Calculated properties

We ran DFT-LDA on h-BN in P63/mmc and found that its cell volume V (Z = 2) is 34.20 Å³.

We ran r2SCAN+SOC on rhombohedral Nb$_3$V$_3$Ir$_2$ in R32, No. 155 and found that its unit cell volume (hexagonal axes) is 367.5 Å³, its number of formula units Z is 3 and its volume per atom is 15.31 Å³.

When hexagonal ordered In$_{0.5}$Ga$_{0.5}$Te in P6$_3$mc, No. 186 is calculated with HSEsol, the volume of the conventional unit cell is 262.4 Å³ and the number of atoms in the cell is 8.

We ran DFT (r2SCAN) on HfGe in Pnma and found that its volume of the unit cell is 290.4 Å³ and its number of formula units Z is 8.

When ScCuOTe in Pmm2 is calculated with DFT (PBEsol), the unit cell volume is 70.79 Å³, the number of atoms in the cell is 4 and the volume per atom is 17.70 Å³.

When Be3ZnTe2S2 in Cmm2 is calculated with DFT (PBEsol), the unit-cell volume is 307.6 Å³ and the number of formula units Z is 2.

When tetragonal Ti$_5$Mo$_4$Ni in P4/mmm, No. 123 is calculated with SOGGA, the volume of the unit cell (10 atoms) is 147.7 Å³ and the volume per atom is 14.77 Å³.

We ran PET-OMAD-S (machine-learned potential) on HfAuAg in P4/nmm and found that its volume of the unit cell (6 atoms) is 109.2 Å³.

When tetragonal Pr$_2$NiO$_4$ in I4/mmm, No. 139 is calculated with r2SCAN+U, the unit cell volume (14 atoms) is 184.4 Å³ and the volume per atom is 13.17 Å³.

We ran DFT (r2SCAN) on beta-NbPt$_3$ and found that its unit cell volume is 250.7 Å³ and its number of formula units Z is 4.

We ran DFT-LDA on VTa3Si4 in Pmm2 and found that its volume of the unit cell (Z = 1) is 118.0 Å³ and its volume per atom is 14.76 Å³.

When monoclinic Hg$_2$GeSe$_4$ in C2, No. 5 is calculated with PET-OMAD-S (machine-learned potential), the volume of the conventional unit cell (14 atoms) is 363.5 Å³.

When trigonal TiMo$_3$C$_2$P$_2$ in P3m1, No. 156 is calculated with hybrid DFT (HSE06), the unit cell volume is 98.46 Å³ and the number of formula units Z is 1.

We ran r2SCAN+U on triclinic LiV$_3$O$_6$ in P1, No. 1 and found that its unit-cell volume (Z = 1) is 96.80 Å³.

We ran DFT (r2SCAN) on orthorhombic Ba$_3$RhAs$_3$ in Cmme, No. 67 and found that its cell volume V is 930.4 Å³ and its number of formula units Z is 4.

When CaZn2In in P4/mmm is calculated with DFT (r2SCAN), the unit cell volume is 85.71 Å³ and the number of formula units Z is 1.

When orthorhombic CoNiSi$_4$ in Imma, No. 74 is calculated with GFN1-xTB (tight binding), the volume of the unit cell is 680.3 Å³, the number of atoms in the cell is 48 and the volume per atom is 14.17 Å³.

We ran optB88-vdW on rhombohedral InGa$_2$BP$_4$ in R3m, No. 160 and found that its volume of the unit cell (hexagonal axes) is 475.7 Å³ and its number of atoms in the cell is 24.

When monoclinic RbAgSb$_2$S$_4$ in C2, No. 5 is calculated with SG4, the cell volume (16 atoms) is 484.3 Å³.

When B20 ReSi is calculated with DFT (r2SCAN), the unit cell volume (8 atoms) is 108.4 Å³.

We ran B3LYP on sulvanite Cu$_3$VS$_4$ and found that its unit cell volume (8 atoms) is 172.6 Å³.

We ran r2SCAN+U on rhombohedral K$_2$Mn$_2$Fe$_8$TiO$_{17}$ in R$\bar{3}$m, No. 166 and found that its unit cell volume (hexagonal axes, 90 atoms) is 1118 Å³.

We ran MACE-MPA-0 (machine-learned potential) on cubic MoGaF$_6$ in Fm$\bar{3}$m, No. 225 and found that its unit cell volume is 514.5 Å³ and its number of formula units Z is 4.

When monoclinic Ca$_4$Cu$_3$AuGa$_2$ in Cm, No. 8 is calculated with PET-MAD-S 1.6 (machine-learned potential), the cell volume is 422.9 Å³ and the number of formula units Z is 2.

We ran DFT (PBE) on tetragonal Ta$_5$MoB$_4$ in P4/m, No. 83 and found that its cell volume (10 atoms) is 124.7 Å³.

We ran DFT (PBEsol) on rhombohedral Zn$_2$Si$_2$C$_3$ in R3m, No. 160 and found that its cell volume (hexagonal axes) is 233.6 Å³, its number of atoms in the cell is 21 and its volume per atom is 11.12 Å³.

We ran DFT (r2SCAN) on hexagonal La$_7$Ni$_3$ in P6$_3$mc, No. 186 and found that its volume of the conventional unit cell (Z = 2) is 568.8 Å³ and its volume per atom is 28.44 Å³.

We ran DFT (r2SCAN) on tetragonal Zr$_4$CoPd in P4/mcc, No. 124 and found that its unit-cell volume is 230.6 Å³ and its number of formula units Z is 2.

We ran MS0 on tetragonal Au$_2$ZnSiTe$_4$ in I$\bar{4}$, No. 82 and found that its unit-cell volume is 454.4 Å³ and its number of formula units Z is 2.

We ran DFT (PBEsol) on rhombohedral Cs$_3$Ga$_3$SbAs$_2$H$_3$ in R3, No. 146 and found that its cell volume (hexagonal axes, 36 atoms) is 896.6 Å³.

When tetragonal Ti$_7$Al in P4/mmm, No. 123 is calculated with DFT (r2SCAN), the unit cell volume is 135.9 Å³, the number of formula units Z is 1 and the volume per atom is 16.99 Å³.

We ran DFT (PBE) on trigonal Sc$_2$InN$_3$ in P$\bar{3}$m1, No. 164 and found that its cell volume V is 71.96 Å³, its number of formula units Z is 1 and its volume per atom is 11.99 Å³.